DFT results

TiTaW14 (space group Cmmm), neutral interstitial helium atom, 32-atom cell, μ_i = μ_i(pure element) / SevenNet-l3i5 (machine-learned potential) / formation energy: 5.54 eV
In4Al2N5As (space group Cm), neutral aluminum vacancy (4-fold site), 36-atom cell, μ_i = μ_i(pure element) / PET-OMat-S (machine-learned potential) / formation energy: 6.13 eV
Pt5Al3 (space group Pbam), neutral Al vacancy, site 4h at 0.18 0.86 0.5, Al-rich / DFT (r2SCAN) / formation energy: 2.04 eV
BaLaAgS3 (space group C2/m), neutral barium antisite on the lanthanum site, 36-atom cell, μ_i = μ_i(pure element) / hybrid DFT (HSE06) (remark: doubtful: it includes the strain energy of another functional's geometry) / formation energy: 2.70 eV